Crystal	Symmetry	Method	Remark	Result
D019 Ti3Ga	P63/mmc	DFT-PBEsol	-	unit cell volume (Z = 2) 125.7 Å³
antimony trifluoride	R3m, rhombohedral	r2SCAN+D4	-	unit cell volume (hexagonal axes, 12 atoms) 196.2 Å³
Eu2Ag5Al5	Pmmm	PBE+U	-	unit cell volume (12 atoms) 246.2 Å³
Co2PtZn2	I4/mmm	DFT-r2SCAN	-	unit cell volume (10 atoms) 127.4 Å³
C₂NbSiTi₃	Cmcm, orthorhombic	DFT-PBEsol	-	unit cell volume (28 atoms) 353.3 Å³
strontium calcium oxide SrCaO₂	P4/mmm, tetragonal	DFT-PBEsol	-	unit cell volume 61.19 Å³; number of formula units Z 1
BaBrHO	P6₃mc, hexagonal	MACE-MPA-0 (machine-learned potential)	-	unit cell volume 196.6 Å³; number of formula units Z 2
CV₂	P3̄m1, trigonal	AM05	-	unit cell volume 31.74 Å³; number of atoms in the cell 3
Mo4GaTe4Se4	F-43m	SevenNet-0 (machine-learned potential)	-	unit cell volume (Z = 4) 1252 Å³
silver lanthanum tungstate	P1̄, triclinic	DFT-r2SCAN	-	unit cell volume (Z = 1) 165.7 Å³
WC-type NbN	P-6m2	DFT-PBE	-	unit cell volume (Z = 1) 21.87 Å³
Cu-In-Bi compound Cu₄InBi	F4̄3m, cubic	WC	-	unit cell volume 375.9 Å³; number of formula units Z 4
Tl4O	P-3m1	r2SCAN+rVV10	-	unit cell volume (Z = 1) 124.2 Å³; volume per atom 24.84 Å³
Sr2Nb2O7	Cmc21	DFT-r2SCAN	-	unit cell volume 610.7 Å³; number of atoms in the cell 44
Au-Ag-In compound AuAgIn	P4/nmm, tetragonal	DFT-PBEsol	-	unit cell volume 111.4 Å³; number of formula units Z 2; volume per atom 18.56 Å³
BCaRu₂Sn₂	P4/mmm, tetragonal	DFT (LDA)	-	unit cell volume (Z = 1) 105.6 Å³
hafnium chromium carbide Hf₂Cr₂C₃	C2/m, monoclinic	DFT-PBEsol	-	unit cell volume (14 atoms) 158.9 Å³
rubidium silver yttrium chloride RbAg₂YCl₆	R3̄, rhombohedral	DFT-PBEsol	-	unit cell volume (hexagonal axes) 909.6 Å³; number of atoms in the cell 30
La-Ir-Cu-Tl compound La₂Ir₃CuTl₄	P4̄m2, tetragonal	DFT-PBEsol	-	unit cell volume 222.3 Å³; number of formula units Z 1
FeGeMoO₆	P4₂nm, tetragonal	r2SCAN+U	-	unit cell volume (18 atoms) 185.4 Å³
Pb-Sn compound Pb₇Sn₂	P3̄1m, trigonal	PET-MAD-S 1.6 (machine-learned potential)	-	unit cell volume (9 atoms) 275.7 Å³; volume per atom 30.64 Å³
magnesium titanate	C2/m, monoclinic	rigid-ion Morse (force field)	doubtful: it relaxed to a cell whose proportions differ from the given one's by over 8%	unit cell volume 231.0 Å³; number of formula units Z 4
cesium strontium telluride Cs₂SrTe₂	Ibam, orthorhombic	DFT-PBEsol	-	unit cell volume (20 atoms) 1037 Å³
zirconium manganese germanide ZrMnGe	I4/mmm, tetragonal	PET-OMat-S (machine-learned potential)	-	unit cell volume 197.6 Å³; number of atoms in the cell 12; volume per atom 16.47 Å³
InGa3Al4Sb8	R3m	DFT (LDA)	-	unit cell volume (hexagonal axes) 1383 Å³; number of formula units Z 3; volume per atom 28.80 Å³
Fe-Ni-Ga compound FeNiGa₆	Pmn2₁, orthorhombic	MACE-MPA-0 (machine-learned potential)	-	unit cell volume 257.2 Å³; number of formula units Z 2
wurtzite-derived zinc silicon nitride	-	DFT-HSE06	-	unit cell volume (Z = 4) 165.0 Å³
lithium disulfide	P6̄2m, hexagonal	DFT-PBEsol	-	unit cell volume 197.5 Å³; number of atoms in the cell 12; volume per atom 16.46 Å³
CsGaTe2	Ama2	PET-MAD-S 1.6 (machine-learned potential)	-	unit cell volume 748.1 Å³; number of atoms in the cell 16; volume per atom 46.76 Å³
AsNbPTa	Pc, monoclinic	OFR2	-	unit cell volume 131.9 Å³; number of formula units Z 2
As₂In₅N₃	C2, monoclinic	DFT-PBEsol	-	unit cell volume 392.2 Å³; number of formula units Z 2
Br₂S₂TcTi	Imm2, orthorhombic	DFT-r2SCAN	-	unit cell volume 506.4 Å³; number of formula units Z 4